Computed values

Fe3Al2Si3(001)/Ge4As2Te7(0001) heterojunction / r2SCAN+rVV10 with HSE06 band edges / valence offset (film less substrate): -0.07 eV
Sr3As4(010)/hexagonal MoTe2(0001) heterojunction / r2SCAN+rVV10 with HSE06 band edges / valence offset (film less substrate): 0.596 eV / conduction offset (film less substrate): 0.518 eV
SrO2(001)/InGaP2(001) [zincblende (100)] heterojunction / r2SCAN+rVV10 with HSE06 band edges / valence offset (film less substrate): -1.91 eV / conduction offset (film less substrate): 1.02 eV
Mg2NF(001)/RuTe2(100) heterojunction / r2SCAN+rVV10 with HSE06 band edges / valence offset (film less substrate): 0.18 eV / conduction offset (film less substrate): 3.15 eV
MgGeAs2(101)/CuInSe2(101) heterojunction, coincidence cell 2 / r2SCAN+rVV10 (remark: this method missed its lab check) / valence offset (film less substrate): 0.13 eV / conduction offset (film less substrate): 1.33 eV
YPtSb(110)/CuAlSe2(110) heterojunction / r2SCAN+rVV10 with HSE06 band edges / valence offset (film less substrate): 1.52 eV / conduction offset (film less substrate): -0.142 eV
InP(110)/ZnSnAs2(110) heterojunction / r2SCAN+rVV10 with HSE06 band edges (remark: not checked against measurements) / valence offset (film less substrate): -0.52 eV / conduction offset (film less substrate): 0.22 eV
NdPdBi(110)/ZnSe(110) heterojunction / r2SCAN+rVV10 with HSE06 band edges (remark: 4f levels left out) / valence offset (film less substrate): 1.69 eV / conduction offset (film less substrate): -0.437 eV
KMgF3(110)/RbNdO2(10-14) heterojunction / r2SCAN+rVV10 with HSE06 band edges (remark: 4f levels left out) / valence offset (film less substrate): -4.71 eV / conduction offset (film less substrate): 0.295 eV
InP(100)/CdSnAs2(100) heterojunction, coincidence cell 3 / r2SCAN+rVV10 (remark: not checked against measurements) / valence offset (film less substrate): -0.37 eV / conduction offset (film less substrate): 0.67 eV
Bi2Al4O9(010)/Sb2Se3(100) heterojunction / r2SCAN+rVV10 with HSE06 band edges / valence offset (film less substrate): -1.30 eV / conduction offset (film less substrate): 1.22 eV
Na2S5(011)/YAlO3(100) heterojunction / r2SCAN+rVV10 with HSE06 band edges / valence offset (film less substrate): 1.71 eV / conduction offset (film less substrate): -2.86 eV